Simulation summary

At the r2SCAN+rVV10 level, the tantalum niobium palladium selenide Ta6NbPdSe in P4/nmm shows a unit cell volume of 321.7 Å³ and a number of atoms in the cell of 18.

According to HSE06 hybrid DFT, the radium actinium tin oxide RaAc2Sn3O10 in P4/mmm has a unit cell volume (16 atoms) of 245.0 Å³.

At the GGA-PBEsol level, the indium aluminum oxide InAlO3 in P6_3/mmc shows a unit cell volume (10 atoms) of 109.1 Å³ and a volume per atom of 10.91 Å³.

According to r2SCAN meta-GGA, rhombohedral HgTiO3 in R3c has a unit cell volume (hexagonal axes, 30 atoms) of 346.2 Å³.

At the r2SCAN+D3(BJ)-ATM level, the scandium gallium nitride Sc2GaN3 in C2/m shows a unit cell volume of 256.4 Å³ and a number of formula units Z of 4.

At the r2SCAN meta-GGA level, the dysprosium vanadium oxide DyVO4 in I4_1/amd shows a unit cell volume (24 atoms) of 319.7 Å³ and a volume per atom of 13.32 Å³.

At the r2SCAN+rVV10 level, Ag16 Cd7 Ga1 Mo1 Se24 Si7 Te8 in Cm shows a unit cell volume (128 atoms) of 3369 Å³.

According to GGA-PBEsol, the yttrium titanium nitride Y4TiN5 in I4/m has a unit cell volume of 263.3 Å³ and a number of atoms in the cell of 20.

At the PBEsol+D3(BJ) level, AlBP2 in P3m1 shows a unit cell volume of 61.62 Å³ and a number of atoms in the cell of 4.

According to GGA-PBEsol, the iron aluminum germanide Fe2AlGe in I4/mmm has a unit cell volume of 364.5 Å³ and a number of formula units Z of 8.

At the r2SCAN+rVV10 level, Lu1 Se3 Si1 in R-3 shows a unit cell volume (hexagonal axes) of 771.9 Å³, a number of atoms in the cell of 30 and a volume per atom of 25.73 Å³.

According to r2SCAN meta-GGA, intermetallic NbCu in P4/mmm has a unit cell volume (2 atoms) of 29.55 Å³.